Computed values

HSE06 gives Co2Nb2O7 (space group C2/m) a max. abs. magnetic moment per Co atom (within atomic spheres) of 2.60 μ_B.

HSE06 predicts that Ba$_2$LaWO$_6$ (space group C2/m) has a max. abs. magnetic moment per W atom (within atomic spheres) of 0.40 μ_B.